According to r2SCAN meta-GGA, Ca2ZnAl (Amm2) has a real part ε_1 of the complex permittivity for 633 nm light of -8.0 and an imaginary part of the dielectric constant at a wavelength of 633 nm of 9.9.
At the r2SCAN+rVV10 level, Mg2ZnTe3 (Imm2) shows a rigidity modulus of 16 GPa and an elastic modulus of 42 GPa.
At the r2SCAN meta-GGA level, Mn3FeAs4 (P2/m) shows an elastic stiffness constant C44 of 31.1 GPa, an elastic stiffness constant C55 of 64.6 GPa, an elastic stiffness constant C66 of 63.3 GPa, an elastic stiffness constant C15 of 0.3 GPa, an elastic stiffness constant C25 of 0.1 GPa and an elastic stiffness constant C35 of 1.2 GPa.
At the DD-RSH-CAM level, F_S in Cu2HgSiSe2S2 (Fmm2) shows a (+/-) CTL above the VBM of 1.41 eV and a (+/-) CTL below the CBM of 0.30 eV.
At the r2SCAN+U level, CrGeSbO6 (P42nm) shows an average Bader volume per Cr atom of 7.6 Å3, an average Bader volume per Ge atom of 6.1 Å3, an average Bader volume per Sb atom of 8.8 Å3 and an average Bader volume per O atom of 11.7 Å3.
At the r2SCAN meta-GGA level, Ru2Ir (C2/m) shows a ruthenium 4d density of states at the Fermi energy per eV per ruthenium atom of 0.77 and an iridium 5d density of states at the Fermi energy per eV per iridium atom of 0.66.
At the GGA-PBEsol level, Nb3Rh2Pt (P4/mmm) shows a C33 of 417.5 GPa, a C44 of 127.1 GPa, a direction-averaged Drude plasma frequency of 6.696 eV, an in-plane Drude plasma frequency of 6.977 eV, a ρ_0λ averaged over transport directions of 6.546 10⁻¹⁶ Ω m² and an ab-plane ρ × λ of 6.112 10⁻¹⁶ Ω m².
According to GGA-PBEsol, Pb5SnTe6 (C2/m) (+1.5% biaxial strain in the (100) plane) has a lowest zone-centre optic mode frequency (negative when imaginary) of 26.24 1/cm.
According to r2SCAN+rVV10, UHTe2 (R3m) has a net spin moment of 0.00 Bohr magnetons per atom.
According to r2SCAN+rVV10, SnO(SeO3) (Pc) has a net spin moment of 0.00 Bohr magnetons per atom.
At the r2SCAN meta-GGA level, CoNi7B4 (Cmm2) shows an enthalpy of formation of -0.27 eV per atom.
At the r2SCAN+rVV10 level, C6H18HgMnN4Sb2Se5 (P-1) shows a ⟨q_Bader⟩(N) of -1.17 e, a ⟨q_Bader⟩(H) of 0.16 e, a ⟨q_Bader⟩(Hg) of 0.38 e, a ⟨q_Bader⟩(Mn) of 1.35 e, a ⟨q_Bader⟩(Sb) of 0.94 e and a ⟨q_Bader⟩(C) of 0.32 e.